DFT (PBEsol) run on Hg2Zn2TeS3 (space group Cm, no. 8) finished: bulk elastic modulus = 60 GPa